MnCu2SiO5 [P4/nmm] was studied in PBE+U, where its conventional cell volume equals 197.5 Å³ and its number of formula units Z equals 2.
C1 S1 Si1 Zn1 [P3m1] was studied in DFT-PBEsol, where its conventional cell volume (4 atoms) equals 55.33 Å³.
1T-HfTe2 [P-3m1] was studied in rVV10, where its conventional cell volume equals 93.99 Å³ and its number of formula units Z equals 1.
Within r2SCAN+rVV10, Cs2LiDyCl6 [Fm-3m] is found to have a conventional cell volume (Z = 4) of 1116 Å³.
Within DFT-PBEsol, Pb3Si [Pmma] is found to have a conventional cell volume of 280.8 Å³ and a number of formula units Z of 2.
HfZrCSe [P-6m2] was studied in hybrid DFT (HSE06), where its conventional cell volume equals 128.0 Å³ and its number of formula units Z equals 2.
Ba1 Bi1 Mn1 Pb1 [Imm2] was studied in MACE-MPA-0 (machine-learned potential), where its conventional cell volume (16 atoms) equals 535.8 Å³.
Br2 C6 F4 [P2_1/c] was studied in rVV10, where its conventional cell volume equals 376.3 Å³ and its number of atoms in the cell equals 24.
Within DFT (r2SCAN), Si5 Sn1 [I-4m2] is found to have a conventional cell volume of 267.1 Å³ and a number of atoms in the cell of 12.
Within DFT-PBEsol, Fe2P-type Pd2Ge is found to have a conventional cell volume (9 atoms) of 132.5 Å³.
Within GFN1-xTB (tight binding), InGa2Al3P6 [Cm] is found to have a conventional cell volume (24 atoms) of 538.1 Å³.
Al1 Fe7 [Fm-3m] was studied in DFT (r2SCAN), where its conventional cell volume equals 389.8 Å³, its number of atoms in the cell equals 32 and its volume per atom equals 12.18 Å³.